Calculated properties

crystal; symmetry; method; conventional cell volume [Å³]; number of formula units Z
SrSiH6; C2/c; DFT-r2SCAN; 310.7; 4